First-principles data

Q: What does r2SCAN+rVV10 give for YScN2 (R-3m)?
A: The unit cell volume (hexagonal axes) is 155.0 Å³, the number of atoms in the cell is 12 and the volume per atom is 12.92 Å³.

Q: What does r2SCAN meta-GGA give for In4GaAlN6 (Cm)?
A: The unit cell volume (Z = 2) is 332.3 Å³.

Q: What does r2SCAN+rVV10 give for Sn2C8(P2O7) (P1)?
A: The unit cell volume (19 atoms) is 275.7 Å³ and the volume per atom is 14.51 Å³.

Q: What does r2SCAN+rVV10 give for Mn(C4H4N8)(OH)2·4H2O (P-1)?
A: The conventional cell volume is 284.1 Å³ and the number of atoms in the cell is 33.

Task: estimate the r2SCAN meta-GGA result for Zr8O2N3 (C2/m).
Answer: cell volume V (26 atoms) 385.6 Å³

Q: What does rev-vdW-DF2 give for SrIn2O4 (R-3m)?
A: The unit cell volume (hexagonal axes, 21 atoms) is 338.8 Å³.

Task: estimate the DFT-LDA result for Hg5S2Te3 (R3m).
Answer: unit cell volume (hexagonal axes) 868.4 Å³, number of formula units Z 3 and volume per atom 28.95 Å³

Task: estimate the DFT-LDA result for VBr2Cl (Ama2).
Answer: volume of the conventional unit cell (16 atoms) 361.6 Å³

Q: What does vdW-DF2 give for SnS (F-43m)?
A: The volume of the conventional unit cell is 302.7 Å³, the number of formula units Z is 4 and the volume per atom is 37.84 Å³.

Task: estimate the PET-MAD-S 1.6 (machine-learned potential) result for KLaHfNbO6 (F-43m).
Answer: cell volume V (Z = 4) 536.3 Å³

Q: What does PET-OMAD-S (machine-learned potential) give for RbLiMgTe2 (I-4m2)?
A: The conventional cell volume is 309.9 Å³ and the number of formula units Z is 2.

Q: What does r2SCAN meta-GGA give for PbSn3O8 (P3221)?
A: The cell volume V (36 atoms) is 595.8 Å³.

Task: estimate the revPBE+D3 result for EuCdGeS4 (Ama2).
Answer: volume of the conventional unit cell 636.7 Å³ and number of formula units Z 4

Task: estimate the r2SCANh result for IrTaO4 (P21212).
Answer: volume of the unit cell 131.5 Å³, number of formula units Z 2 and volume per atom 10.96 Å³

Task: estimate the r2SCAN meta-GGA result for Ba8Ga4HfTiTe2O24 (C2/m).
Answer: unit cell volume 1064 Å³ and number of formula units Z 2

Task: estimate the r2SCAN meta-GGA result for Mg4CuAg3Sb4 (P-43m).
Answer: cell volume (Z = 1) 265.8 Å³

Q: What does DFT (PBEsol) give for B4NPAs2 (R3m)?
A: The cell volume V (hexagonal axes) is 268.6 Å³, the number of formula units Z is 3 and the volume per atom is 11.19 Å³.

Q: What does DFT-LDA give for AlB2-type TiB2 (P6/mmm)?
A: The cell volume V is 24.55 Å³, the number of atoms in the cell is 3 and the volume per atom is 8.183 Å³.

Task: estimate the r2SCAN+rVV10 result for Pb(IO3)2 (lead(II) iodate) (P-3).
Answer: unit-cell volume 141.3 Å³, number of formula units Z 1 and volume per atom 15.70 Å³

Q: What does r2SCAN+rVV10 give for Rb2Mn4AuAs3 (P4/mmm)?
A: The cell volume (Z = 1) is 245.0 Å³.

Q: What does PBE+D3(BJ) give for ZrTiSn2Te8 (P2/m)?
A: The unit cell volume is 355.4 Å³ and the number of formula units Z is 1.

Q: What does r2SCAN+rVV10 give for β-lead monoxide?
A: The unit-cell volume (8 atoms) is 153.8 Å³.

Task: estimate the r2SCAN meta-GGA result for Rb3Ta2As4O12I (R-3).
Answer: unit cell volume (hexagonal axes) 1281 Å³ and number of formula units Z 3

Q: What does DFT-LDA give for ScBi2AlGaN5 (Cm)?
A: The conventional cell volume is 288.2 Å³ and the number of formula units Z is 2.